Computed values

CoB [Pnma, orthorhombic], biaxially strained by -1.5% in the (010) plane; r²SCAN; maximum first-shell bond length around boron 2.126 angstrom; out-of-plane strain normal to (010) 1.373 %